First-principles data

At the r2SCAN level, RhPd2Pt in P63/mmc shows a shear modulus of 74.0 GPa, a Young's modulus of 199 GPa, a Poisson's ratio of 0.34, a crystal density of 14.3 g/cm^3, a modulus of hydrostatic compression of 211 GPa and an A^U of 0.42.